Simulation summary

## tetragonal Zr4CuAg (P4/mmm, no. 123)
hybrid DFT (HSE06) results
cell volume V (Z = 1): 122.8 Å³
volume per atom: 20.46 Å³